defect chalcopyrite Hg2GeSe4 | DFT (PBE) | cell volume V (14 atoms): 394.9 Å³
tetragonal SrRhSn4 (I4/mcm) | r2SCAN+rVV10 | cell volume V (Z = 4): 631.4 Å³
hexagonal RuNiSi (P-62m) | DFT (PBEsol) | cell volume V: 108.3 Å³ | number of formula units Z: 3 | volume per atom: 12.03 Å³
tetragonal NaHgPS4 (I-4) | PET-MAD-S 1.6+D3(BJ) (machine-learned potential) | cell volume V (14 atoms): 366.3 Å³
Ca3Pd2Pb2 (Pbcm) | r2SCAN meta-GGA | cell volume V (Z = 4): 717.6 Å³
C7H19CoN12 (P-1) | r2SCAN+rVV10 | cell volume V: 656.0 Å³ | number of formula units Z: 2
tetragonal Y4Au3Li (P4/mmm) | DFT-LDA | cell volume V (Z = 1): 177.8 Å³ | volume per atom: 22.22 Å³
hexagonal Ni2TeS2 (P-6m2) | r2SCAN+rVV10 | cell volume V: 255.5 Å³ | number of formula units Z: 3 | volume per atom: 17.03 Å³